Simulation summary

Task: estimate the r2SCAN meta-GGA result for MnFe$_{7}$ (space group Im$\bar{3}$m).
Answer: density of states at the Fermi energy 0.59 per eV per atom

Q: What does r2SCAN meta-GGA give for HfMnNi$_{6}$ (space group P4/mmm)?
A: The density of states at the Fermi energy is 0.53 per eV per atom.